Compound & Space group & Case & Method & Remark & Result \\
\hline
TaBa$_2$O$_4$ & I4/mmm & - & r²SCAN & - & unscreened free-carrier plasma energy ħω_p 3.40 eV; minimum Drude plasma frequency over polarization directions 2.44 eV; lowest-energy plasmon 1.96 eV; optical transparency window width ΔE above the plasmon 3.04 eV; solar absorptance α$_s$ (opaque) 56 %; T$_{vis}$ of a 10 nm film 95 % \\
RuV$_8$ & I4/mmm & - & r2SCAN with the coupling to phonons & - & electronic heat capacity coefficient calculated with r2SCAN, after any correction for spin-orbit interaction 53.45 mJ/(mol K²) \\
SrSi$_7$N$_{10}$ & Pc & $\mathrm{Vac_{N}}$ center, site 2a at 0.63 0.13 0.3, in the growth that favours it most & r2SCAN with HSE06 band edges & further charges may be stable & formation energy with the Fermi level at midgap 2.66 eV \\
Mo$_3$Ta$_5$ & P2/m & - & r²SCAN & - & volume-normalized absorption cross section of a small nanosphere in water (400–700 nm) 12 μm²/μm³; volume-normalized absorption cross section of a small nanosphere in water (700–1350 nm) 4.5 μm²/μm³ \\
Co$_7$Zr$_4$Ge$_6$ & Im-3m & neutral $\mathrm{Zr_{Co}}$ center (6-fold site), 34-atom cell, from the pure elements & PBEsol & - & E$_f$ 1.22 eV \\
TiSiC2 & P3m1 & - & r²SCAN & - & calculated minimum vertical band gap 1.243 eV \\
CuNaKBr$_3$ & P2$_1$/m & - & r2SCAN+rVV10 & - & EFG V$_{zz}$ (K) 1.16 ×10²¹ V/m²; quadrupole asymmetry parameter for potassium 0.99; size of the K NMR quadrupolar coupling C$_Q$ 1.69 MHz; highest ν$_{NQR}$(K) 0.974 MHz; EFG V$_{zz}$ (Na) 0.165 ×10²¹ V/m²; quadrupole asymmetry parameter for sodium 0.30 \\
Ag$_2$Y$_6$Ge & P-62m & - & r²SCAN & - & d ln M/d ln V 0.36; bulk modulus 58.3 GPa \\
AlSi$_3$C$_3$N & P3m1 & - & HSE06 & - & calculated direct band gap 4.89 eV \\
Ga$_4$NP$_3$ & P3m1 & +2% uniaxial strain along [1-100] & MACE-MPA-0 (machine-learned potential) & - & mean atomic volume 18.7 Å³/atom \\
tricalcium magnesium disilicate & C2/c & - & r2SCAN shifted to the HSE06 gap & - & direct absorption onset at α = 1 μm⁻¹ 7.12 eV; calculated E$_{onset}$ − E$_g$ 0.35 eV; direct absorption onset at α = 10 μm⁻¹ 7.82 eV; α at 589 nm (direct transitions only) 0.00 per μm; ideal PCE at 0.5 μm absorber thickness (direct transitions only) 0.0 % \\
Ca3Cu4Al2 & C2/m & (001) surface, ending in Ca over Cu & r²SCAN & - & vacuum work function 2.67 eV \\
AlInCu$_2$Se$_2$S$_2$ & P1 & - & HSE06 + SOC & - & 900 K thermoelectric power (TEP) without doping -642 μV K⁻¹ \\
BaKAs & P6$_3$/mmc & - & r2SCAN+rVV10 & - & m$_e$* 0.36 m_e \\
RbAuI$_4$O$_{12}$ & C2 & - & r²SCAN & - & maximum Pockels coefficient r$_{max}$ 9.05 pm/V; largest EO figure of merit n³r 67.8 pm/V; maximum electro-optic figure of merit n³r/ε (ε along the field) 8.12 pm/V \\
Al$_2$MgCa$_2$Si$_3$O$_{12}$ & P1 & free holes & HSE06 + SOC & The holes are so heavy that they may hop rather than move in bands, which the calculation assumes & absolute Seebeck coefficient S(T = 900 K) at doping level N = 1e+18 cm⁻³ 867 μV K⁻¹; absolute Seebeck coefficient S(T = 900 K) at doping level N = 1e+19 cm⁻³ 669 μV K⁻¹; absolute Seebeck coefficient S(T = 900 K) at doping level N = 1e+20 cm⁻³ 470 μV K⁻¹; absolute Seebeck coefficient S(T = 900 K) at doping level N = 1e+21 cm⁻³ 271 μV K⁻¹ \\
InMgYS$_4$ & Imma & free holes & HSE06 + SOC & - & max. power factor/τ (T = 300 K) 13 ×10¹⁰ W/(m K² s); max. power factor/τ (T = 600 K) 35 ×10¹⁰ W/(m K² s); max. power factor/τ (T = 900 K) 51 ×10¹⁰ W/(m K² s) \\
GaZr4S8 & F-43m & - & r²SCAN & - & 450 nm reflectance 35 %; 550 nm reflectance 19 %; 633 nm reflectance 12 %; 650 nm reflectance 10 % \\
WOI$_3$ & P4$_2$/mnm & - & r2SCAN+U+rVV10 & - & T$_N$ 47 K; T$_{MF}$ 102 K; θ$_{CW}$ 88 K; bandwidth of spin-wave excitations 98 meV; fastest spin-wave speed 6.4 km s⁻¹; lowest spin-wave speed c$_{min}$ 3.6 km s⁻¹ \\
Pd$_3$Ni$_7$ & C2/m & - & r²SCAN & - & mass density 10.1 g cm⁻³ \\
AgPtSr$_4$ & P4/mmm & - & r²SCAN & - & T$_{vis}$ of a 10 nm film 54 %; hyperbolic window width 0.00 eV; average interband contribution to Im(ε) in the 800–2500 nm range 24 \\
scheelite scandium vanadate & - & +1.5% biaxial strain in the (001) plane & G0W0+BSE & - & lowest direct exciton binding energy 0.795 eV; optical gap (lowest bright exciton) 3.508 eV; BSE refractive index at 589 nm 2.414 \\
Cs2AuBr4 & P4/mmm & - & r2SCAN+rVV10 & - & avg. Bader charge (Cs) 0.85 e; avg. Bader charge (Au) 0.41 e; avg. Bader charge (Br) -0.53 e \\
Rb2Li2SiO4 & P-1 & - & ensemble Monte Carlo (on r2SCAN's valleys corrected by HSE06) & - & Monte Carlo electron mobility along the field at 600 K 15 cm2/V·s; electron ⟨E⟩ at 100 kV/cm, 600 K 0.083 eV; 600 K electron v$_{avg}$ from x = 0 to 50 nm under an applied field of 100 kV/cm 0.15 10⁷ cm/s; electron drift velocity at 100 kV/cm and 600 K 0.15 10⁷ cm/s \\